Simulation summary

Q: What does HSE06 hybrid DFT give for CeCs₂O₃ (space group Cmc2₁)?
A: The band strength A of the most intense infrared absorption with the HSE06 hybrid functional is 1219 km/mol per formula unit, the total IR intensity per unit volume (HSE06) is 31.14 km/mol per Å³, the HSE06 IR intensity ratio I_max/ΣI is 27 % and the frequency of the highest optical mode at Γ calculated with the HSE06 hybrid functional, neglecting LO–TO splitting is 618 cm^-1.